First-principles data

| crystal | symmetry | system | theory | remark | result |
|---|---|---|---|---|---|
| Pt<sub>2</sub>CuAl<sub>5</sub> | Pm | - | BEEF-vdW | - | density of states within about 0.2 eV of the Fermi level 0.281 states/eV per atom |
| CeIn<sub>3</sub>Cl<sub>6</sub> | P2<sub>1</sub>/c | - | r2SCAN+U | - | mean Bader basin volume (Ce) 20.1 Å³; mean Bader basin volume (In) 32.0 Å³; mean Bader basin volume (Cl) 34.5 Å³ |
| MnPdTiSe4 | Cm | - | r²SCAN | - | elastic constant (C46) -2.2 GPa |
| Cs<sub>2</sub>FeF<sub>6</sub> | P-3m1 | no spin | AM05 | doubtful: it includes the strain energy of another functional's geometry | energy relative to the ferromagnetic start 676.2 meV per Fe atom |
| ZrVO<sub>4</sub> | P2/c | (001) surface, O-terminated, with O and ZrV beneath | r2SCAN+U | - | outer atoms move out from slab middle (O) -0.06 Å |
| Ti3Rh2Pd | P4/mmm | - | r²SCAN | - | elastic constant (C11) 277 GPa; elastic constant (C12) 107 GPa; elastic constant (C13) 150 GPa; elastic constant (C33) 260 GPa; elastic constant (C44) 67.2 GPa; elastic constant (C66) 45.9 GPa |
| Cs<sub>4</sub>AgAuAs<sub>2</sub> | C2/m | - | r2SCAN+rVV10 | - | field gradient Vzz (As) -9.26 ×10²¹ V/m²; field gradient's asymmetry (As) 0.52; quadrupole coupling size (As) 69.6 MHz; highest NQR line (As) 36.3 MHz |
| CrTiSbO<sub>6</sub> | P4<sub>2</sub>nm | - | r2SCAN+U | - | gap slope with pressure -5.8 meV/GPa; calculated gap slope with log volume 1.29 eV; calculated least direct gap slope with log volume 1.27 eV; log moment slope with log volume 0.19; hydrostatic bulk modulus 221 GPa |